DFT results

crystal, space group, method, result
TiGeO4, I41md, r²SCAN+rVV10, volume of the unit cell (24 atoms) 235.7 Å³; volume per atom 9.820 Å³
K₂MgH₄, No. 139, BEEF-vdW, volume of the conventional unit cell 227.7 Å³; number of formula units Z 2; volume per atom 16.26 Å³
LaBiO2Se, P21/m, DFT-HSE06, cell volume 210.6 Å³; number of atoms in the cell 10
LiFeO2, Pmmn, r²SCAN+U, unit cell volume 72.40 Å³; number of atoms in the cell 8
AuAsS₂, No. 6, r²SCAN+D4, cell volume V 94.71 Å³; number of atoms in the cell 4
BeZnGe₂As₄, No. 82, DFT-HSE06, unit cell volume (16 atoms) 339.3 Å³
DyS (dysprosium monosulfide), No. 225, DFT-r2SCAN, unit-cell volume (8 atoms) 166.6 Å³
Hg₁₁Br₄Cl₂, No. 12, r²SCAN+D3, volume of the unit cell (Z = 2) 942.5 Å³
Fe₂MnAl, No. 216, DFT-r2SCAN, unit-cell volume (16 atoms) 201.3 Å³
Sc₂Pb, No. 194, DFT-PBE, volume of the conventional unit cell 142.0 Å³; number of formula units Z 2
Mg4NiPdGe2, P-6m2, DFT-r2SCAN, unit cell volume 136.1 Å³; number of atoms in the cell 8
Zr₂TiSnS₆Se₂, No. 8, BEEF-vdW, cell volume (Z = 2) 604.6 Å³
Hf₃TiRh₄Sb₄, No. 215, PET-OMat-S (machine-learned potential), unit cell volume 245.5 Å³; number of formula units Z 1; volume per atom 20.46 Å³
CaPdO₃, No. 148, DFT-r2SCAN, "cell volume (hexagonal axes, 30 atoms) 376.2 Å³; volume per atom 12.54 Å³"
Y6AlTe3Se2, C2/m, r²SCAN+rVV10, cell volume V (Z = 2) 647.3 Å³
Cs₂Ge₃Te₅, No. 12, DFT-PBEsol, cell volume (Z = 2) 743.8 Å³
Y₆AlC₂Pb, No. 123, DFT (LDA), volume of the conventional unit cell 221.5 Å³; number of formula units Z 1
Bi2CdS4, C2/m, revTPSS, conventional cell volume 690.2 Å³; number of atoms in the cell 28
HfTa₆Nb₂, No. 164, DFT-PBEsol, volume of the conventional unit cell (Z = 1) 161.7 Å³
Zr₂PdAl₂, No. 127, PET-OMat-S (machine-learned potential), unit cell volume 186.3 Å³; number of formula units Z 2; volume per atom 18.63 Å³
zinc blende aluminum arsenide, -, PET-OMat-S (machine-learned potential), unit cell volume 188.4 Å³; number of formula units Z 4
MnFeNi, No. 156, optB88-vdW, cell volume 31.62 Å³; number of atoms in the cell 3; volume per atom 10.54 Å³
CsNa₂Bi, No. 225, DFT-PBEsol, unit cell volume 536.1 Å³; number of atoms in the cell 16
TaMo2, P4/mmm, DFT-r2SCAN, volume of the unit cell 97.86 Å³; number of formula units Z 2
Zr₆In₃C₂As, No. 8, DFT-HSE06, cell volume 472.6 Å³; number of formula units Z 2; volume per atom 19.69 Å³
MoCo₈, No. 139, PET-OMat-S (machine-learned potential), volume of the unit cell (18 atoms) 201.7 Å³
Ac₂Si₂S₇, No. 14, DFT-r2SCAN, unit cell volume (Z = 4) 1059 Å³
CsRbLi₂Hg₂S₄, No. 35, DFT-PBEsol, volume of the conventional unit cell 518.6 Å³; number of formula units Z 2; volume per atom 25.93 Å³
MnCoRuSn, No. 47, DFT-r2SCAN, unit cell volume 57.70 Å³; number of atoms in the cell 4; volume per atom 14.43 Å³
wittichenite BiCu₃S₃, -, DFT-r2SCAN, unit cell volume 538.4 Å³; number of formula units Z 4
HfZrSn₂Se₈, No. 2, HSE06+D3(BJ), volume of the unit cell 293.8 Å³; number of atoms in the cell 12
L10 TiGa, -, PET-OMAD-S (machine-learned potential), unit cell volume 30.22 Å³; number of atoms in the cell 2